Computed values

Crystal  Symmetry  System  Functional  HSE06-D4 adsorption energy of CO [eV]
KHoSe2  R-3m  (10-14) surface  the study of adsorption in HSE06+D4 (starting from r2SCAN+rVV10's structures)  -0.55
PdSiSe₃(001)  #58  slab: large  the study of adsorption in HSE06+D4 (starting from r2SCAN+rVV10's structures)  -0.81